Calculated properties

compound  symmetry  theory  lowest zone-center optical phonon frequency (negative if imaginary) [cm^-1]  average lattice thermal conductivity at 300 K [W m⁻¹ K⁻¹]  300 K lattice thermal conductivity (LTC) transverse to the c axis [W m⁻¹ K⁻¹]  average lattice thermal conductivity of the isotopically pure crystal at 300 K [W m⁻¹ K⁻¹]
Al5P4Sb  R3m, #160  r²SCAN  53.68  36.77  48.63  37.08